Calculated properties

We ran PET-OMat-S (machine-learned potential) on NiSn4 in P3121 (on the lattice of IrSn4) and found that its G_VRH is 20.03 GPa, its Young's modulus (Voigt–Reuss–Hill average) is 53.30 GPa, its stiffness matrix element C11 is 73.97 GPa, its stiffness matrix element C12 is 39.45 GPa, its stiffness matrix element C13 is 38.72 GPa and its stiffness matrix element C33 is 93.23 GPa.
When P4mm PbTiO3(100) on R3m InGaZnO4(11-20) is calculated with r2SCAN+rVV10, the work of separation is 1.83 J m-2, the shortest distance across the interface is 1.98 Å and the interface dipole Δ is -0.180 eV.
We ran r²SCAN on Mg2NiIr3Sn4 in P-4m2 and found that its elastic tensor component C11 is 124 GPa, its elastic tensor component C12 is 100 GPa, its elastic tensor component C13 is 105 GPa, its elastic tensor component C33 is 206 GPa, its elastic tensor component C44 is 9.1 GPa and its elastic tensor component C66 is 33.9 GPa.
When I4/mcm V5Si3(100) on P4/nmm LaSF(001) is calculated with r2SCAN+rVV10 with HSE06 band edges (remark: this method failed a lab check: a barrier's change between two metals on one substrate), the n-SBH is -0.22 eV and the p-SBH is 2.57 eV.
When ordered Hf0.5Zr0.5RuSn in P-4m2, #115 is calculated with HSE06, the calculated energy band gap is 0.00 eV.
When AlCoIrNi in Pmmm, #47 is calculated with SevenNet-0 (machine-learned potential) (remark: doubtful: it relaxed to a cell whose proportions differ from the given one's by over 8%), the incompressibility is 165 GPa.
When In2AlSe4 in I-42m, #121 is calculated with r2SCAN+rVV10, the orbital-resolved DOS at EF for In 5s (eV⁻¹ per In atom) is 0.46, the orbital-resolved DOS at EF for In 5p (eV⁻¹ per In atom) is 0.17, the orbital-resolved DOS at EF for Al 3p (eV⁻¹ per Al atom) is 0.048 and the orbital-resolved DOS at EF for Se 4p (eV⁻¹ per Se atom) is 0.21.
We ran r2SCAN+U on Sr3NiScO6 in C2/c, #15 and found that its average linear thermal expansivity at T = 300 K is 11.7 ppm/K, its mean αL (300–1000 K) is 13.0 ppm/K, its fully quasi-harmonic thermal expansion coefficient at 300 K is 12.5 ppm/K, its Grüneisen parameter γ at 300 K is 1.62, its (∂P/∂T)_V at 300 K is 4.1 MPa/K and its ZPE-induced relative change in equilibrium volume is 0.78 % of volume.
We ran r2SCAN+rVV10 with HSE06 band edges on Li on Zn's site in CdZnSe2 in I-42d (in the growth that favours it most) and found that its E_f(q = +1, EF = E_VBM) is 1.28 eV, its E_f(q = 0, EF = E_VBM) is 1.11 eV and its E_f(q = -1, EF = E_VBM) is 1.18 eV.
When ordered In0.125Ga0.625Al0.25N in I-4m2, #119 is calculated with r2SCAN+rVV10, the volume per atom is 11.6 Å^3/atom.
We ran PBEsol on chromium aluminium carbide MAX phase in P63/mmc, #194 and found that its total magnetic moment per atom is 0.00 μ_B/atom.
We ran r²SCAN on calcium zirconium trioxide in R3c, #161 (remark: signs depend on the cell's orientation) and found that its electronic part of the linear electro-optic coefficient r33 is 1.51 pm/V, its electronic part of the linear electro-optic coefficient r51 is 0.03 pm/V, its electronic part of the linear electro-optic coefficient r13 is 0.03 pm/V and its electronic part of the linear electro-optic coefficient r22 is -0.38 pm/V.